Computed values

Calculations on C2Fe2LiNa5O14P2 (Pm, No. 6) with r2SCAN+U yield an energy above hull of 11 meV/atom and a density of 3.02 g/cm³.
Calculations on AlInSe3 (P61, No. 169) with r2SCAN+rVV10 yield a net magnetic moment of 0.00 μB/atom.
Calculations on Cs2KNiBr6 (P-3m1) with r2SCAN+U+rVV10 yield a quadrupole coupling size (K) of 3.34 MHz, a highest NQR line (K) of 1.67 MHz, a field gradient Vzz (Ni) of 0.06 ×10²¹ V/m², a field gradient's asymmetry (Ni) of 0.00, a quadrupole coupling size (Ni) of 0.250 MHz and a highest NQR line (Ni) of 0.125 MHz.
With DFT (r2SCAN), we obtain for Rb3Sr2TaO6 (C2/m) a volume of 17.4 Å³/atom.
Calculations on Zn2SiO4 (I-42m) with PBEsol on HSE06 bands + SOC yield an electron mobility at 300 K (mean over directions) of 91.24 cm²/(V s), an electron mobility at 300 K (in the basal plane) of 90.82 cm²/(V s) and an electron mobility at 300 K (along c) of 92.08 cm²/(V s).
Calculations on O10P2Sn5 (P-1, No. 2) with DFT (r2SCAN) yield a density of 4.55 g/cm³, an energy above competing phases of 0 meV/atom and a cohesive energy of 4.88 eV/atom.
With r2SCAN+U, we obtain for anatase titanium(IV) oxide a formation energy of -3.30 eV/atom. In the lab, TiO2 (I41/amd) shows a formation enthalpy of -940 kJ/mol (anatase, 298 K).
Calculations on B6ReSc2 (Pbam, No. 55) with DFT (r2SCAN) yield an elastic constant (C11) of 550 GPa, an elastic constant (C12) of 90.9 GPa, an elastic constant (C13) of 101 GPa, an elastic constant (C22) of 526 GPa, an elastic constant (C23) of 107 GPa and an elastic constant (C33) of 437 GPa.